SrCaAl4 (#216)
functional: r²SCAN
absorption cross section per particle volume (C_abs/V) for a small sphere immersed in water, 400 to 700 nm: 18 μm²/μm³
absorption cross section per particle volume (C_abs/V) for a small sphere immersed in water, 700 to 1350 nm: 5.2 μm²/μm³

Tl2Ta2O7 (#227)
functional: r²SCAN
absorption cross section per particle volume (C_abs/V) for a small sphere immersed in water, 400 to 700 nm: 2.0 μm²/μm³
absorption cross section per particle volume (C_abs/V) for a small sphere immersed in water, 700 to 1350 nm: 14 μm²/μm³

YMg2CBi (#123)
functional: r²SCAN
absorption cross section per particle volume (C_abs/V) for a small sphere immersed in water, 400 to 700 nm: 11 μm²/μm³
absorption cross section per particle volume (C_abs/V) for a small sphere immersed in water, 700 to 1350 nm: 2.9 μm²/μm³

La3Cu2In9 (#71)
functional: r²SCAN
absorption cross section per particle volume (C_abs/V) for a small sphere immersed in water, 400 to 700 nm: 14 μm²/μm³
absorption cross section per particle volume (C_abs/V) for a small sphere immersed in water, 700 to 1350 nm: 4.1 μm²/μm³

CaAgTl (#187)
functional: r²SCAN
absorption cross section per particle volume (C_abs/V) for a small sphere immersed in water, 400 to 700 nm: 29 μm²/μm³
absorption cross section per particle volume (C_abs/V) for a small sphere immersed in water, 700 to 1350 nm: 6.2 μm²/μm³

Pd8Al2Se (#12)
functional: r²SCAN
absorption cross section per particle volume (C_abs/V) for a small sphere immersed in water, 400 to 700 nm: 18 μm²/μm³
absorption cross section per particle volume (C_abs/V) for a small sphere immersed in water, 700 to 1350 nm: 6.0 μm²/μm³

SrMnIrSi2 (#119)
functional: r²SCAN
absorption cross section per particle volume (C_abs/V) for a small sphere immersed in water, 400 to 700 nm: 16 μm²/μm³
absorption cross section per particle volume (C_abs/V) for a small sphere immersed in water, 700 to 1350 nm: 6.8 μm²/μm³

LaY3Cu2 (#123)
functional: r²SCAN
absorption cross section per particle volume (C_abs/V) for a small sphere immersed in water, 400 to 700 nm: 27 μm²/μm³
absorption cross section per particle volume (C_abs/V) for a small sphere immersed in water, 700 to 1350 nm: 5.1 μm²/μm³

Zr2TiInC (#123)
functional: r²SCAN
absorption cross section per particle volume (C_abs/V) for a small sphere immersed in water, 400 to 700 nm: 9.8 μm²/μm³
absorption cross section per particle volume (C_abs/V) for a small sphere immersed in water, 700 to 1350 nm: 4.7 μm²/μm³

Pd5Si (#8)
functional: r²SCAN
absorption cross section per particle volume (C_abs/V) for a small sphere immersed in water, 400 to 700 nm: 20 μm²/μm³
absorption cross section per particle volume (C_abs/V) for a small sphere immersed in water, 700 to 1350 nm: 4.8 μm²/μm³